{"formula": "hexagonal Nb3NiAl3Si2", "sg": "P-62m, No. 189", "xc": "DFT (r2SCAN)", "absorption cross section per particle volume (C_abs/V) for a small sphere immersed in water, 400 to 700 nm [μm²/μm³]": 13, "absorption cross section per particle volume (C_abs/V) for a small sphere immersed in water, 700 to 1350 nm [μm²/μm³]": 3.0}
{"formula": "tetragonal La2MgGa4Al3", "sg": "P-4m2, No. 115", "xc": "DFT (r2SCAN)", "absorption cross section per particle volume (C_abs/V) for a small sphere immersed in water, 400 to 700 nm [μm²/μm³]": 11, "absorption cross section per particle volume (C_abs/V) for a small sphere immersed in water, 700 to 1350 nm [μm²/μm³]": 4.5}
{"formula": "tetragonal Au2AgGe", "sg": "P4/mmm, No. 123", "xc": "DFT (r2SCAN)", "absorption cross section per particle volume (C_abs/V) for a small sphere immersed in water, 400 to 700 nm [μm²/μm³]": 15, "absorption cross section per particle volume (C_abs/V) for a small sphere immersed in water, 700 to 1350 nm [μm²/μm³]": 3.6}
{"formula": "trigonal Ni2Ga2Ge", "sg": "P-3m1, No. 164", "xc": "DFT (r2SCAN)", "absorption cross section per particle volume (C_abs/V) for a small sphere immersed in water, 400 to 700 nm [μm²/μm³]": 15, "absorption cross section per particle volume (C_abs/V) for a small sphere immersed in water, 700 to 1350 nm [μm²/μm³]": 5.1}
{"formula": "monoclinic Au8GaGe2", "sg": "P2/m, No. 10", "xc": "DFT (r2SCAN)", "absorption cross section per particle volume (C_abs/V) for a small sphere immersed in water, 400 to 700 nm [μm²/μm³]": 18, "absorption cross section per particle volume (C_abs/V) for a small sphere immersed in water, 700 to 1350 nm [μm²/μm³]": 2.8}
{"formula": "tetragonal Ni2RhZnN", "sg": "P4/mmm, No. 123", "xc": "DFT (r2SCAN)", "absorption cross section per particle volume (C_abs/V) for a small sphere immersed in water, 400 to 700 nm [μm²/μm³]": 21, "absorption cross section per particle volume (C_abs/V) for a small sphere immersed in water, 700 to 1350 nm [μm²/μm³]": 7.7}
{"formula": "rhombohedral Sc8SiTe4Se3", "sg": "R-3m, No. 166", "xc": "DFT (r2SCAN)", "absorption cross section per particle volume (C_abs/V) for a small sphere immersed in water, 400 to 700 nm [μm²/μm³]": 18, "absorption cross section per particle volume (C_abs/V) for a small sphere immersed in water, 700 to 1350 nm [μm²/μm³]": 12}
{"formula": "tetragonal LaIr4Si2", "sg": "P4_2/mnm, No. 136", "xc": "DFT (r2SCAN)", "absorption cross section per particle volume (C_abs/V) for a small sphere immersed in water, 400 to 700 nm [μm²/μm³]": 11, "absorption cross section per particle volume (C_abs/V) for a small sphere immersed in water, 700 to 1350 nm [μm²/μm³]": 3.8}
{"formula": "BaYSe2", "sg": "R-3m", "xc": "r2SCAN+rVV10", "absorption cross section per particle volume (C_abs/V) for a small sphere immersed in water, 400 to 700 nm [μm²/μm³]": 6.2, "absorption cross section per particle volume (C_abs/V) for a small sphere immersed in water, 700 to 1350 nm [μm²/μm³]": 38}
{"formula": "Y4Rh2Ga", "sg": "R-3m", "xc": "DFT (r2SCAN)", "absorption cross section per particle volume (C_abs/V) for a small sphere immersed in water, 400 to 700 nm [μm²/μm³]": 20, "absorption cross section per particle volume (C_abs/V) for a small sphere immersed in water, 700 to 1350 nm [μm²/μm³]": 6.8}
{"formula": "hexagonal ZrNi4B", "sg": "P6/mmm, No. 191", "xc": "DFT (r2SCAN)", "absorption cross section per particle volume (C_abs/V) for a small sphere immersed in water, 400 to 700 nm [μm²/μm³]": 17, "absorption cross section per particle volume (C_abs/V) for a small sphere immersed in water, 700 to 1350 nm [μm²/μm³]": 3.5}
{"formula": "SrPd2Al3", "sg": "P6/mmm", "xc": "DFT (r2SCAN)", "absorption cross section per particle volume (C_abs/V) for a small sphere immersed in water, 400 to 700 nm [μm²/μm³]": 27, "absorption cross section per particle volume (C_abs/V) for a small sphere immersed in water, 700 to 1350 nm [μm²/μm³]": 4.3}